Computed values

- TaSi3C4 [P3m1, no. 156]: PET-OMat-S (machine-learned potential) unit cell volume 91.48 Å³, number of atoms in the cell 8
- InSc2YN [P4/mmm, no. 123]: hybrid DFT (HSE06) unit cell volume (5 atoms) 95.83 Å³
- Li2SmSbS4 [P2/m]: DFT (r2SCAN) volume of the unit cell (Z = 1) 167.8 Å³
- HfReS3Se [P3m1]: PBE+D3(BJ) unit-cell volume 119.6 Å³, number of formula units Z 1
- Co2Cu [P-3m1]: DFT (PBEsol) cell volume (12 atoms) 128.2 Å³, volume per atom 10.68 Å³
- CuCsF3 [C2/c, no. 15]: DFT (r2SCAN) cell volume 363.2 Å³, number of atoms in the cell 20, volume per atom 18.16 Å³
- Ti2ScN3 [P-3m1, no. 164]: hybrid DFT (HSE06) unit cell volume 59.25 Å³, number of formula units Z 1
- InSiAsSe [R3m, no. 160]: r²SCAN+rVV10 conventional cell volume (hexagonal axes) 310.9 Å³, number of formula units Z 3
- WMoTe4 [Cmm2]: r²SCAN+rVV10 unit cell volume 315.8 Å³, number of formula units Z 2
- Cs5Ni2FeO6 [I-42d]: PBE+U volume of the unit cell 1265 Å³, number of atoms in the cell 56, volume per atom 22.59 Å³
- cesium hexachlorocerate(IV) (Cs2CeCl6) [P-3m1, no. 164]: SG4 volume of the conventional unit cell 298.7 Å³, number of formula units Z 1
- dinickel germanide (Ni2Ge) [P-62m, no. 189]: optB88-vdW unit cell volume (Z = 3) 110.6 Å³
- Li4Rb2KCsTe4 [I4mm, no. 107]: DFT (r2SCAN) unit cell volume 788.4 Å³, number of atoms in the cell 24
- In2CoSc3 [P4/mmm, no. 123]: DFT (r2SCAN) volume of the conventional unit cell (6 atoms) 120.9 Å³
- K3MnThCl9 [R-3]: r²SCAN+U+rVV10 cell volume (hexagonal axes, 84 atoms) 2417 Å³
- BiRu2BaP [I4mm, no. 107]: hybrid DFT (HSE06) cell volume V 228.9 Å³, number of formula units Z 2, volume per atom 22.89 Å³
- sulvanite copper niobium selenide [P-43m, no. 215]: DFT (LDA) cell volume (8 atoms) 167.6 Å³
- PtSeTe [P3m1, no. 156]: PBE+D3(BJ) volume of the unit cell 65.33 Å³, number of formula units Z 1
- In3AlCa2O8 [Pm, no. 6]: rMS-RPBEl volume of the unit cell 190.2 Å³, number of formula units Z 1
- PdBaSi3 [I4mm, no. 107]: r²SCAN+SOC volume of the unit cell (10 atoms) 199.4 Å³
- Sn6C5Ge [P3m1, no. 156]: rVV10 unit-cell volume (Z = 1) 223.9 Å³, volume per atom 18.66 Å³
- Ag3LaBa2O7 [Pmmm, no. 47]: DFT (r2SCAN) unit cell volume (Z = 1) 205.9 Å³
- GaAl3As3Bi [R3m]: hybrid DFT (HSE06) unit-cell volume (hexagonal axes) 599.4 Å³, number of formula units Z 3
- Mn(SCN)2 [C2/m]: r²SCAN+rVV10 unit cell volume (Z = 2) 243.6 Å³